DFT results

trigonal Y2Pd3PtIn2 (space group P3m1)
functional: r2SCAN
electrons per atom (filled shells, In 5s): 1.2
band centre from the Fermi level (filled shells, In 5s): -6.07 eV
electrons per atom (filled shells, In 5p): 2.1
band centre from the Fermi level (filled shells, In 5p): -2.94 eV

tetragonal Ca5Si3F (space group I4/mcm)
functional: r2SCAN
electrons per atom (filled shells, Si 3p): 4.1
band centre from the Fermi level (filled shells, Si 3p): -1.42 eV
electrons per atom (filled shells, F 2p): 5.8
band centre from the Fermi level (filled shells, F 2p): -7.32 eV

monoclinic Na3YIn2O6 (space group C2/m)
functional: r2SCAN
electrons per atom (filled shells, O 2p): 5.1
band centre from the valence band top (filled shells, O 2p): -1.24 eV

monoclinic Lu6Si4O17 (space group P2/c)
functional: r2SCAN
electrons per atom (filled shells, Lu 5d): 1.1
band centre from the valence band top (filled shells, Lu 5d): -2.95 eV
electrons per atom (filled shells, Lu 4f): 14
band centre from the valence band top (filled shells, Lu 4f): -1.70 eV
electrons per atom (filled shells, Si 3p): 0.9
band centre from the valence band top (filled shells, Si 3p): -4.31 eV

Na2MnGeSe4 (space group I-4)
functional: r2SCAN+rVV10
electrons per atom (filled shells, Mn 3d): 5.3
band centre from the valence band top (filled shells, Mn 3d): -2.71 eV
electrons per atom (filled shells, Ge 4s): 1.3
band centre from the valence band top (filled shells, Ge 4s): -9.71 eV
electrons per atom (filled shells, Ge 4p): 2.2
electrons per atom (filled shells, Se 4p): 4.8

HfRhCu4 (space group F-43m)
functional: r2SCAN
electrons per atom (filled shells, Hf 5d): 3.2
band centre from the Fermi level (filled shells, Hf 5d): -2.61 eV
electrons per atom (filled shells, Rh 4d): 8.5
band centre from the Fermi level (filled shells, Rh 4d): -2.05 eV
electrons per atom (filled shells, Cu 3d): 9.7
band centre from the Fermi level (filled shells, Cu 3d): -3.27 eV

tetragonal TaNbRhAu (space group P4mm)
functional: r2SCAN
electrons per atom (filled shells, Au 5d): 9.5
band centre from the Fermi level (filled shells, Au 5d): -5.53 eV

EuMg2Bi2 (space group P-3m1)
functional: r2SCAN+rVV10
electrons per atom (filled shells, Eu 5d): 1.4
electrons per atom (filled shells, Eu 4f): 7.0
band centre from the valence band top (filled shells, Eu 4f): -0.26 eV
electrons per atom (filled shells, Bi 6s): 1.7
band centre from the valence band top (filled shells, Bi 6s): -11.31 eV
electrons per atom (filled shells, Bi 6p): 4.5

orthorhombic BaPt5Sn3 (space group Cmcm)
functional: r2SCAN
electrons per atom (filled shells, Ba 5p): 6.0
band centre from the Fermi level (filled shells, Ba 5p): -13.68 eV
electrons per atom (filled shells, Pt 5d): 9.1
band centre from the Fermi level (filled shells, Pt 5d): -3.20 eV
electrons per atom (filled shells, Sn 5s): 1.5
band centre from the Fermi level (filled shells, Sn 5s): -8.05 eV

monoclinic C9H7NO2 (space group P2_1)
functional: r2SCAN+rVV10
electrons per atom (filled shells, N 2p): 3.4
band centre from the valence band top (filled shells, N 2p): -5.05 eV

orthorhombic CdGaCrO4 (space group Imma)
functional: r2SCAN+U
electrons per atom (filled shells, Cd 4d): 9.9
band centre from the valence band top (filled shells, Cd 4d): -6.91 eV
electrons per atom (filled shells, Ga 4s): 0.5
band centre from the valence band top (filled shells, Ga 4s): -5.99 eV
electrons per atom (filled shells, Ga 4p): 0.7
band centre from the valence band top (filled shells, Ga 4p): -4.22 eV

SrMg2FeH8 (space group P-3m1)
functional: r2SCAN
electrons per atom (filled shells, Fe 3d): 7.3
band centre from the valence band top (filled shells, Fe 3d): -0.87 eV
electrons per atom (filled shells, H 1s): 1.5
band centre from the valence band top (filled shells, H 1s): -3.40 eV